Simulation summary

At the r²SCAN level, Au₄Ag₂CaGe in No. 166 shows a principal component of the electric field gradient at the germanium site of -6.62 ×10²¹ V/m², a Ge quadrupolar asymmetry parameter ηQ of 0.00, a Ge quadrupolar coupling magnitude of 31.4 MHz and a highest Ge NQR frequency of 5.23 MHz.
According to r²SCAN, ScY₃Ca₄Se₈ in No. 166 has a principal component of the electric field gradient at the yttrium site of 0.28 ×10²¹ V/m², an Y quadrupolar asymmetry parameter ηQ of 0.57, a principal component of the electric field gradient at the scandium site of -0.31 ×10²¹ V/m², a Sc quadrupolar asymmetry parameter ηQ of 0.00, a Sc quadrupolar coupling magnitude of 1.67 MHz and a highest Sc NQR frequency of 0.357 MHz.
According to r²SCAN, Ta3Cr in Immm has a principal component of the electric field gradient at the chromium site of -0.71 ×10²¹ V/m², a Cr quadrupolar asymmetry parameter ηQ of 0.95, a Cr quadrupolar coupling magnitude of 2.56 MHz and a highest Cr NQR frequency of 1.46 MHz.
At the r²SCAN level, ZrSr₂Li₂S₅ in No. 12 shows a principal component of the electric field gradient at the lithium site of 0.133 ×10²¹ V/m², a Li quadrupolar asymmetry parameter ηQ of 0.76, a Li quadrupolar coupling magnitude of 0.129 MHz, a highest Li NQR frequency of 0.070 MHz, a principal component of the electric field gradient at the strontium site of 4.52 ×10²¹ V/m² and a Sr quadrupolar asymmetry parameter ηQ of 0.25.
According to r²SCAN, Ga₃Cu₂NiZr₂Sc in No. 38 has a principal component of the electric field gradient at the copper site of 1.16 ×10²¹ V/m², a Cu quadrupolar asymmetry parameter ηQ of 0.56, a Cu quadrupolar coupling magnitude of 6.15 MHz and a highest Cu NQR frequency of 3.23 MHz.
At the r²SCAN level, Rh₂Ni₄Y in No. 139 shows a principal component of the electric field gradient at the rhodium site of 3.08 ×10²¹ V/m² and a Rh quadrupolar asymmetry parameter ηQ of 0.00.
At the r²SCAN level, Ca4Zn3Si in Pmm2 shows a principal component of the electric field gradient at the silicon site of -1.76 ×10²¹ V/m² and a Si quadrupolar asymmetry parameter ηQ of 0.19.
According to r²SCAN, ReNa₂K₃O₆ in No. 12 has a principal component of the electric field gradient at the sodium site of 1.13 ×10²¹ V/m², a Na quadrupolar asymmetry parameter ηQ of 0.18, a Na quadrupolar coupling magnitude of 2.84 MHz, a highest Na NQR frequency of 1.43 MHz, a principal component of the electric field gradient at the rhenium site of 1.82 ×10²¹ V/m² and a Re quadrupolar asymmetry parameter ηQ of 0.11.